When AlIn7Sb8 (space group F-43m) is calculated with r²SCAN with spin–orbit coupling (remark: The undoped crystal's own electrons and holes change the coefficient by 10 μV/K or more up to 10¹⁸ per cm³ at 300 K, up to 10¹⁹ at 600 K and up to 10¹⁹ at 900 K, and the second set's often at heavier doping and lower temperature too. Those values, of which some even have their sign reversed, hang on the gap, and on giving electrons and holes the same relaxation time. r2SCAN usually makes a gap too narrow. HSE06 gives these bands a gap of 0.38 eV), the undoped conductivity over relaxation time (300 K) is 0.072 ×10¹⁸ per Ω m s, the undoped conductivity over relaxation time (600 K) is 0.46 ×10¹⁸ per Ω m s and the undoped conductivity over relaxation time (900 K) is 1.1 ×10¹⁸ per Ω m s. We ran r²SCAN with spin–orbit coupling on In4GeSb2Te (space group I-42m) (remark: The undoped crystal's own electrons and holes change the coefficient by 10 μV/K or more up to 10¹⁹ per cm³ at 300 K, up to 10¹⁹ at 600 K and up to 10¹⁹ at 900 K, and the second set's often at heavier doping and lower temperature too. Those values, of which some even have their sign reversed, hang on the gap, and on giving electrons and holes the same relaxation time. r2SCAN usually makes a gap too narrow. HSE06 gives these bands a gap of 0.22 eV) and found that its undoped conductivity over relaxation time (300 K) is 0.30 ×10¹⁸ per Ω m s, its undoped conductivity over relaxation time (600 K) is 0.86 ×10¹⁸ per Ω m s and its undoped conductivity over relaxation time (900 K) is 1.7 ×10¹⁸ per Ω m s. When CaSr4Te5 (space group I4/mmm) is calculated with r²SCAN with spin–orbit coupling, the undoped conductivity over relaxation time (a, 900 K) is 0.00011 ×10¹⁸ per Ω m s and the undoped conductivity over relaxation time (c, 900 K) is 9.3e-05 ×10¹⁸ per Ω m s. We ran HSE06 with spin–orbit coupling on Ag2CdSiSe2S2 (space group C2) and found that its undoped conductivity over relaxation time (best conducting, 900 K) is 0.00019 ×10¹⁸ per Ω m s, its undoped conductivity over relaxation time (second, 900 K) is 0.00018 ×10¹⁸ per Ω m s and its undoped conductivity over relaxation time (third, 900 K) is 0.00014 ×10¹⁸ per Ω m s. When AuSiAs (space group C2) is calculated with r²SCAN with spin–orbit coupling (remark: The undoped crystal's own electrons and holes change the coefficient by 10 μV/K or more up to 10¹⁸ per cm³ at 600 K and up to 10¹⁹ at 900 K, and the second set's often at heavier doping and lower temperature too. Those values hang on the gap, and on giving electrons and holes the same relaxation time. r2SCAN usually makes a gap too narrow. HSE06 gives these bands a gap of 0.78 eV), the undoped conductivity over relaxation time (third, 300 K) is 1.6e-05 ×10¹⁸ per Ω m s, the undoped conductivity over relaxation time (third, 600 K) is 0.020 ×10¹⁸ per Ω m s and the undoped conductivity over relaxation time (third, 900 K) is 0.30 ×10¹⁸ per Ω m s. We ran HSE06 with spin–orbit coupling on SnP2Se3S3 (space group R3) and found that its undoped conductivity over relaxation time (a, 900 K) is 0.0011 ×10¹⁸ per Ω m s and its undoped conductivity over relaxation time (c, 900 K) is 0.00021 ×10¹⁸ per Ω m s. When HgTl2SiSe4 (space group I-42m) is calculated with HSE06 with spin–orbit coupling, the undoped conductivity over relaxation time (a, 600 K) is 0.00011 ×10¹⁸ per Ω m s, the undoped conductivity over relaxation time (a, 900 K) is 0.0064 ×10¹⁸ per Ω m s, the undoped conductivity over relaxation time (c, 600 K) is 0.00012 ×10¹⁸ per Ω m s and the undoped conductivity over relaxation time (c, 900 K) is 0.0085 ×10¹⁸ per Ω m s. We ran r²SCAN with spin–orbit coupling on Mg2CaSb2 (space group P-3m1) (remark: The undoped crystal's own electrons and holes change the coefficient by 10 μV/K or more up to 10¹⁸ per cm³ at 900 K, and the second set's often at heavier doping and lower temperature too. Those values hang on the gap, and on giving electrons and holes the same relaxation time. r2SCAN usually makes a gap too narrow. HSE06 gives these bands a gap of 1.14 eV) and found that its undoped conductivity over relaxation time (600 K) is 0.00038 ×10¹⁸ per Ω m s and its undoped conductivity over relaxation time (900 K) is 0.018 ×10¹⁸ per Ω m s. When Cs2CeCl6 (space group P-3m1) is calculated with r²SCAN with spin–orbit coupling, the undoped conductivity over relaxation time (a, 900 K) is 0.00015 ×10¹⁸ per Ω m s and the undoped conductivity over relaxation time (c, 900 K) is 0.00012 ×10¹⁸ per Ω m s. We ran r²SCAN with spin–orbit coupling on LiBa4CuO4(CO3)2 (space group I-42m) (remark: The undoped crystal's own electrons and holes change the coefficient by 10 μV/K or more up to 10¹⁸ per cm³ at 900 K, and the second set's often at heavier doping and lower temperature too. Those values hang on the gap, and on giving electrons and holes the same relaxation time. r2SCAN usually makes a gap too narrow. HSE06 gives these bands a gap of 2.69 eV) and found that its undoped conductivity over relaxation time (900 K) is 0.0014 ×10¹⁸ per Ω m s. We ran r²SCAN with spin–orbit coupling on Cu2MgSnSe4 (space group I-42m) (remark: The undoped crystal's own electrons and holes change the coefficient by 10 μV/K or more up to 10¹⁸ per cm³ at 300 K, up to 10¹⁹ at 600 K and up to 10²⁰ at 900 K, and the second set's often at heavier doping and lower temperature too. Those values, of which some even have their sign reversed, hang on the gap, and on giving electrons and holes the same relaxation time. r2SCAN usually makes a gap too narrow. HSE06 gives these bands a gap of 0.91 eV) and found that its undoped conductivity over relaxation time (300 K) is 0.033 ×10¹⁸ per Ω m s, its undoped conductivity over relaxation time (600 K) is 0.52 ×10¹⁸ per Ω m s and its undoped conductivity over relaxation time (900 K) is 1.6 ×10¹⁸ per Ω m s. When CuAlTeSe (space group I212121) is calculated with HSE06 with spin–orbit coupling, the undoped conductivity over relaxation time (a, 900 K) is 0.00011 ×10¹⁸ per Ω m s, the undoped conductivity over relaxation time (b, 900 K) is 0.00011 ×10¹⁸ per Ω m s and the undoped conductivity over relaxation time (c, 900 K) is 0.00011 ×10¹⁸ per Ω m s. We ran r²SCAN with spin–orbit coupling on Pt2PdZnO6 (space group Cmmm) (remark: The undoped crystal's own electrons and holes change the coefficient by 10 μV/K or more up to 10¹⁹ per cm³ at 900 K, and the second set's often at heavier doping and lower temperature too. Those values hang on the gap, and on giving electrons and holes the same relaxation time. r2SCAN usually makes a gap too narrow. HSE06 gives these bands a gap of 2.18 eV) and found that its undoped conductivity over relaxation time (a, 600 K) is 0.00022 ×10¹⁸ per Ω m s, its undoped conductivity over relaxation time (a, 900 K) is 0.0085 ×10¹⁸ per Ω m s, its undoped conductivity over relaxation time (b, 600 K) is 0.00034 ×10¹⁸ per Ω m s, its undoped conductivity over relaxation time (b, 900 K) is 0.015 ×10¹⁸ per Ω m s, its undoped conductivity over relaxation time (c, 600 K) is 0.0024 ×10¹⁸ per Ω m s and its undoped conductivity over relaxation time (c, 900 K) is 0.10 ×10¹⁸ per Ω m s. When BiAuNa2 (space group Cmcm) is calculated with r²SCAN with spin–orbit coupling (remark: The undoped crystal's own electrons and holes change the coefficient by 10 μV/K or more up to 10¹⁸ per cm³ at 300 K, up to 10¹⁹ at 600 K and up to 10²⁰ at 900 K, and the second set's often at heavier doping and lower temperature too. Those values hang on the gap, and on giving electrons and holes the same relaxation time. r2SCAN usually makes a gap too narrow. HSE06 gives these bands a gap of 0.39 eV), the undoped conductivity over relaxation time (a, 300 K) is 0.0085 ×10¹⁸ per Ω m s, the undoped conductivity over relaxation time (a, 600 K) is 0.27 ×10¹⁸ per Ω m s, the undoped conductivity over relaxation time (a, 900 K) is 1.0 ×10¹⁸ per Ω m s, the undoped conductivity over relaxation time (b, 300 K) is 0.0035 ×10¹⁸ per Ω m s, the undoped conductivity over relaxation time (b, 600 K) is 0.18 ×10¹⁸ per Ω m s and the undoped conductivity over relaxation time (b, 900 K) is 1.1 ×10¹⁸ per Ω m s. We ran r²SCAN with spin–orbit coupling on NaAuO2 (space group Cmcm) and found that its undoped conductivity over relaxation time (a, 900 K) is 0.00041 ×10¹⁸ per Ω m s, its undoped conductivity over relaxation time (b, 900 K) is 0.00091 ×10¹⁸ per Ω m s and its undoped conductivity over relaxation time (c, 900 K) is 0.0022 ×10¹⁸ per Ω m s. We ran r²SCAN with spin–orbit coupling on orthorhombic Ca3AsN and found that its undoped conductivity over relaxation time (a, 600 K) is 2.5e-05 ×10¹⁸ per Ω m s, its undoped conductivity over relaxation time (a, 900 K) is 0.0029 ×10¹⁸ per Ω m s, its undoped conductivity over relaxation time (b, 600 K) is 2.8e-05 ×10¹⁸ per Ω m s, its undoped conductivity over relaxation time (b, 900 K) is 0.0031 ×10¹⁸ per Ω m s, its undoped conductivity over relaxation time (c, 600 K) is 2.3e-05 ×10¹⁸ per Ω m s and its undoped conductivity over relaxation time (c, 900 K) is 0.0027 ×10¹⁸ per Ω m s. We ran r²SCAN with spin–orbit coupling on Bi2Pd4Zr3Sb2 (space group I-42m) (remark: The undoped crystal's own electrons and holes change the coefficient by 10 μV/K or more up to 10¹⁸ per cm³ at 600 K and up to 10¹⁹ at 900 K, and the second set's often at heavier doping and lower temperature too. Those values, of which some even have their sign reversed, hang on the gap, and on giving electrons and holes the same relaxation time. HSE06 gives these bands a gap of 0.58 eV) and found that its undoped conductivity over relaxation time (300 K) is 0.00019 ×10¹⁸ per Ω m s, its undoped conductivity over relaxation time (600 K) is 0.052 ×10¹⁸ per Ω m s and its undoped conductivity over relaxation time (900 K) is 0.46 ×10¹⁸ per Ω m s. We ran r²SCAN with spin–orbit coupling on Be2GeSiAs4 (space group I-4) (remark: The undoped crystal's own electrons and holes change the coefficient by 10 μV/K or more up to 10¹⁸ per cm³ at 900 K, and the second set's often at heavier doping and lower temperature too. Those values hang on the gap, and on giving electrons and holes the same relaxation time. r2SCAN usually makes a gap too narrow. HSE06 gives these bands a gap of 1.15 eV) and found that its undoped conductivity over relaxation time (600 K) is 0.0017 ×10¹⁸ per Ω m s and its undoped conductivity over relaxation time (900 K) is 0.042 ×10¹⁸ per Ω m s. When Sc2O2Te (space group I4/mmm) is calculated with HSE06 with spin–orbit coupling, the undoped conductivity over relaxation time (300 K) is 0.00030 ×10¹⁸ per Ω m s, the undoped conductivity over relaxation time (600 K) is 0.13 ×10¹⁸ per Ω m s and the undoped conductivity over relaxation time (900 K) is 1.1 ×10¹⁸ per Ω m s. When AuDyGe (space group P63mc) is calculated with r²SCAN with spin–orbit coupling (remark: The undoped crystal's own electrons and holes change the coefficient by 10 μV/K or more up to 10²⁰ per cm³ at 300 K, up to 10²⁰ at 600 K and up to 10²⁰ at 900 K, and the second set's often at heavier doping and lower temperature too. Those values, of which some even have their sign reversed, hang on the overlap, and on giving electrons and holes the same relaxation time. r2SCAN can close a real gap. In the DFT code and without spin-orbit coupling, HSE06 gives these bands no gap), the undoped conductivity over relaxation time (300 K) is 26 ×10¹⁸ per Ω m s, the undoped conductivity over relaxation time (600 K) is 31 ×10¹⁸ per Ω m s and the undoped conductivity over relaxation time (900 K) is 37 ×10¹⁸ per Ω m s. We ran r²SCAN with spin–orbit coupling on tetradymite-type Sb2Te2Se (remark: The undoped crystal's own electrons and holes change the coefficient by 10 μV/K or more up to 10¹⁸ per cm³ at 300 K, up to 10¹⁹ at 600 K and up to 10²⁰ at 900 K, and the second set's often at heavier doping and lower temperature too. Those values hang on the gap, and on giving electrons and holes the same relaxation time. r2SCAN usually makes a gap too narrow. HSE06 gives these bands a gap of 0.03 eV) and found that its undoped conductivity over relaxation time (a, 300 K) is 0.10 ×10¹⁸ per Ω m s, its undoped conductivity over relaxation time (a, 600 K) is 0.78 ×10¹⁸ per Ω m s, its undoped conductivity over relaxation time (a, 900 K) is 2.7 ×10¹⁸ per Ω m s, its undoped conductivity over relaxation time (c, 300 K) is 0.036 ×10¹⁸ per Ω m s, its undoped conductivity over relaxation time (c, 600 K) is 0.25 ×10¹⁸ per Ω m s and its undoped conductivity over relaxation time (c, 900 K) is 0.90 ×10¹⁸ per Ω m s. We ran r²SCAN with spin–orbit coupling on InAg2BS4 (space group I-4) and found that its undoped conductivity over relaxation time (a, 900 K) is 0.0011 ×10¹⁸ per Ω m s and its undoped conductivity over relaxation time (c, 900 K) is 0.00099 ×10¹⁸ per Ω m s. We ran r²SCAN with spin–orbit coupling on MoLaN3 (space group R3c) (remark: The undoped crystal's own electrons and holes change the coefficient by 10 μV/K or more up to 10¹⁸ per cm³ at 900 K, and the second set's often at heavier doping and lower temperature too. Those values hang on the gap, and on giving electrons and holes the same relaxation time. r2SCAN usually makes a gap too narrow. HSE06 gives these bands a gap of 1.91 eV) and found that its undoped conductivity over relaxation time (900 K) is 0.0052 ×10¹⁸ per Ω m s. We ran r²SCAN with spin–orbit coupling on Sr2TaO3N (space group Cmcm) and found that its undoped conductivity over relaxation time (900 K) is 0.0027 ×10¹⁸ per Ω m s. When CaAu2SnS4 (space group I222) is calculated with HSE06 with spin–orbit coupling, the undoped conductivity over relaxation time (a, 900 K) is 4.2e-05 ×10¹⁸ per Ω m s, the undoped conductivity over relaxation time (b, 900 K) is 6.1e-05 ×10¹⁸ per Ω m s and the undoped conductivity over relaxation time (c, 900 K) is 3.6e-05 ×10¹⁸ per Ω m s. When CdO (space group P3m1) is calculated with r²SCAN with spin–orbit coupling (remark: The undoped crystal's own electrons and holes change the coefficient by 10 μV/K or more up to 10¹⁹ per cm³ at 300 K, up to 10²⁰ at 600 K and up to 10²⁰ at 900 K, and the second set's often at heavier doping and lower temperature too. Those values, of which some even have their sign reversed, hang on the gap, and on giving electrons and holes the same relaxation time. r2SCAN usually makes a gap too narrow), the undoped conductivity over relaxation time (300 K) is 0.21 ×10¹⁸ per Ω m s, the undoped conductivity over relaxation time (600 K) is 1.2 ×10¹⁸ per Ω m s and the undoped conductivity over relaxation time (900 K) is 2.6 ×10¹⁸ per Ω m s. When HgZnSe2 (space group Pmn21) is calculated with r²SCAN with spin–orbit coupling (remark: The undoped crystal's own electrons and holes change the coefficient by 10 μV/K or more up to 10¹⁸ per cm³ at 600 K and up to 10¹⁹ at 900 K, and the second set's often at heavier doping and lower temperature too. Those values, of which some even have their sign reversed, hang on the gap, and on giving electrons and holes the same relaxation time. r2SCAN usually makes a gap too narrow. HSE06 gives these bands a gap of 0.81 eV), the undoped conductivity over relaxation time (a, 300 K) is 0.0030 ×10¹⁸ per Ω m s, the undoped conductivity over relaxation time (a, 600 K) is 0.17 ×10¹⁸ per Ω m s, the undoped conductivity over relaxation time (a, 900 K) is 0.76 ×10¹⁸ per Ω m s, the undoped conductivity over relaxation time (b, 300 K) is 0.0017 ×10¹⁸ per Ω m s, the undoped conductivity over relaxation time (b, 600 K) is 0.11 ×10¹⁸ per Ω m s and the undoped conductivity over relaxation time (b, 900 K) is 0.54 ×10¹⁸ per Ω m s. We ran HSE06 with spin–orbit coupling on GaZnAgTe3 (space group Cm) and found that its undoped conductivity over relaxation time (best conducting, 600 K) is 0.0015 ×10¹⁸ per Ω m s, its undoped conductivity over relaxation time (best conducting, 900 K) is 0.052 ×10¹⁸ per Ω m s, its undoped conductivity over relaxation time (second, 600 K) is 0.00069 ×10¹⁸ per Ω m s, its undoped conductivity over relaxation time (second, 900 K) is 0.021 ×10¹⁸ per Ω m s, its undoped conductivity over relaxation time (third, 600 K) is 0.00046 ×10¹⁸ per Ω m s and its undoped conductivity over relaxation time (third, 900 K) is 0.012 ×10¹⁸ per Ω m s. When SnCuBiS4 (space group Imma) is calculated with r²SCAN with spin–orbit coupling (remark: The undoped crystal's own electrons and holes change the coefficient by 10 μV/K or more up to 10²⁰ per cm³ at 300 K, up to 10²⁰ at 600 K and up to 10²¹ at 900 K, and the second set's often at heavier doping and lower temperature too. Those values, of which some even have their sign reversed, hang on the overlap, and on giving electrons and holes the same relaxation time. r2SCAN can close a real gap. HSE06 gives these bands a gap of 0.29 eV), the undoped conductivity over relaxation time (a, 300 K) is 3.8 ×10¹⁸ per Ω m s, the undoped conductivity over relaxation time (a, 600 K) is 7.6 ×10¹⁸ per Ω m s, the undoped conductivity over relaxation time (a, 900 K) is 12 ×10¹⁸ per Ω m s, the undoped conductivity over relaxation time (b, 300 K) is 2.0 ×10¹⁸ per Ω m s, the undoped conductivity over relaxation time (b, 600 K) is 5.1 ×10¹⁸ per Ω m s and the undoped conductivity over relaxation time (b, 900 K) is 9.8 ×10¹⁸ per Ω m s. We ran HSE06 with spin–orbit coupling on Ta2SnSrO7 (space group I-4m2) and found that its undoped conductivity over relaxation time (a, 900 K) is 0.0037 ×10¹⁸ per Ω m s. We ran r²SCAN with spin–orbit coupling on Al3Mo (space group C2/m) (remark: The undoped crystal's own electrons and holes change the coefficient by 10 μV/K or more up to 10²⁰ per cm³ at 300 K, up to 10²¹ at 600 K and up to 10²¹ at 900 K, and the second set's often at heavier doping and lower temperature too. Those values, of which some even have their sign reversed, hang on the overlap, and on giving electrons and holes the same relaxation time. HSE06 gives these bands a gap of 0.09 eV) and found that its undoped conductivity over relaxation time (300 K) is 3.6 ×10¹⁸ per Ω m s, its undoped conductivity over relaxation time (600 K) is 6.7 ×10¹⁸ per Ω m s and its undoped conductivity over relaxation time (900 K) is 11 ×10¹⁸ per Ω m s. When AgYSrTe2Se (space group Cmcm) is calculated with r²SCAN with spin–orbit coupling (remark: The undoped crystal's own electrons and holes change the coefficient by 10 μV/K or more up to 10¹⁸ per cm³ at 900 K, and the second set's often at heavier doping and lower temperature too. Those values hang on the gap, and on giving electrons and holes the same relaxation time. r2SCAN usually makes a gap too narrow. HSE06 gives these bands a gap of 1.37 eV), the undoped conductivity over relaxation time (a, 600 K) is 0.00018 ×10¹⁸ per Ω m s, the undoped conductivity over relaxation time (a, 900 K) is 0.011 ×10¹⁸ per Ω m s, the undoped conductivity over relaxation time (b, 600 K) is 0.00011 ×10¹⁸ per Ω m s, the undoped conductivity over relaxation time (b, 900 K) is 0.0064 ×10¹⁸ per Ω m s, the undoped conductivity over relaxation time (c, 600 K) is 5.6e-05 ×10¹⁸ per Ω m s and the undoped conductivity over relaxation time (c, 900 K) is 0.0031 ×10¹⁸ per Ω m s.